DFT results

Q: What does DFT-LDA give for Ti₄CN₃ (Cmmm)?
A: The cell volume is 148.7 Å³, the number of atoms in the cell is 16 and the volume per atom is 9.293 Å³.

Task: estimate the r2SCAN meta-GGA result for Lu₄Hf₃O₁₂ (P1̄).
Answer: unit cell volume (Z = 2) 476.9 Å³ and volume per atom 12.55 Å³